Calculated properties

Q: What does r2SCAN give for Ba2ErRuO6 (space group Fm-3m)?
A: The mean spins with what they induce (Ru) is 2.89 μB.

Q: What does r²SCAN+rVV10 give for SnCrRbS4 (space group Pm, #6)?
A: The mean spins with what they induce (Cr) is 3 μB.

Task: estimate the r2SCAN result for RuLi2TeO6 (space group Pnn2, #34).
Answer: mean spins with what they induce (Ru) 1.99 μB

Q: What does r²SCAN+U+rVV10 give for Bi2FeO(SeO3)2Cl3 (space group P21/m)?
A: The mean spins with what they induce (Fe) is 5 μB.

Task: estimate the r²SCAN+U result for VRbF4 (space group Cmmm, #65).
Answer: mean spins with what they induce (V) 2 μB

Q: What does r²SCAN+U give for TaCrInO6 (space group P4_2nm, #102)?
A: The mean spins with what they induce (Cr) is 2 μB.

Task: estimate the r2SCAN result for Pt9PdRh2 (space group P4/mmm, #123).
Answer: mean spins with what they induce (Rh) 1.07 μB and mean spins with what they induce (Pd) 0.33 μB

Task: estimate the r2SCAN result for Sr2FeO3Br (space group P4/nmm).
Answer: mean spins with what they induce (Fe) 4.72 μB

Q: What does r²SCAN+U give for NbCrCaSrO6 (space group Pc, #7)?
A: The mean spins with what they induce (Cr) is 3 μB.

Task: estimate the r2SCAN result for Bi2GdO4Cl (space group P4/mmm, #123).
Answer: mean spins with what they induce (Gd) 7 μB

Task: estimate the r²SCAN+U result for HgEuGeSe4 (space group Ama2, #40).
Answer: mean spins with what they induce (Eu) 6.98 μB

Q: What does r²SCAN+U+rVV10 give for TiHgI3 (space group P-6c2, #188)?
A: The mean spins with what they induce (Ti) is 1 μB.

Task: estimate the r²SCAN+U result for WTiMnO6 (space group P-31c, #163).
Answer: mean spins with what they induce (Mn) 5 μB

Task: estimate the r²SCAN+U result for Fe2Ra3O8 (space group R-3m, #166).
Answer: mean spins with what they induce (Fe) 3 μB

Task: estimate the r²SCAN+U+rVV10 result for RhMnRbCl6 (space group P312, #149).
Answer: mean spins with what they induce (Mn) 5 μB

Task: estimate the r²SCAN+rVV10 result for C10H10Br4MnN2 (space group C2/c).
Answer: mean spins with what they induce (Mn) 5 μB

Q: What does r²SCAN+U give for WBa2F8 (space group C2/m, #12)?
A: The mean spins with what they induce (W) is 2 μB.

Task: estimate the r²SCAN+U result for NiSr2TeO6 (space group I4/m, #87).
Answer: mean spins with what they induce (Ni) 2 μB

Task: estimate the r²SCAN+U+rVV10 result for ordered K0.5Li0.5FeCl4 (space group C2/m, #12).
Answer: mean spins with what they induce (Fe) 5 μB

Q: What does r²SCAN+U give for LiWMoO3(PO4)2 (space group Cm)?
A: The mean spins with what they induce (Mo) is 1 μB.

Task: estimate the r²SCAN+U result for Ag2VO8P2 (space group P2_1/c, #14).
Answer: mean spins with what they induce (V) 1 μB

Task: estimate the r²SCAN+rVV10 result for OsSe2Cl12 (space group Fdd2, #43).
Answer: mean spins with what they induce (Os) 2 μB

Q: What does r²SCAN+U give for AlMnFrF6 (space group Imma, #74)?
A: The mean spins with what they induce (Mn) is 5 μB.

Task: estimate the r2SCAN result for MnBr2Cl (space group Pnna).
Answer: mean spins with what they induce (Mn) 3.99 μB

Task: estimate the r²SCAN+U result for Li3FeRhO5 (space group P-1).
Answer: mean spins with what they induce (Fe) 5 μB and mean spins with what they induce (Rh) 1 μB

Task: estimate the r2SCAN result for RhIn3K3O8 (space group R-3m, #166).
Answer: mean spins with what they induce (Rh) 1 μB

Task: estimate the r2SCAN result for V2MoIr (space group P4/mmm).
Answer: mean spins with what they induce (V) 0.41 μB

Task: estimate the r²SCAN+U result for SnNiLa2O6 (space group P2_1/c, #14).
Answer: mean spins with what they induce (Ni) 2 μB

Task: estimate the r²SCAN+rVV10 result for MnGeOSe (space group P4/nmm).
Answer: mean spins with what they induce (Mn) 5 μB

Q: What does r2SCAN give for Ni2CoMo (space group I-4m2, #119)?
A: The mean spins with what they induce (Co) is 0.85 μB.

Task: estimate the r²SCAN+U+rVV10 result for Cr2Cs3Br9 (space group P6_3/mmc, #194).
Answer: mean spins with what they induce (Cr) 3 μB

Task: estimate the r2SCAN result for PdHgKF6 (space group C2, #5).
Answer: mean spins with what they induce (Pd) 1 μB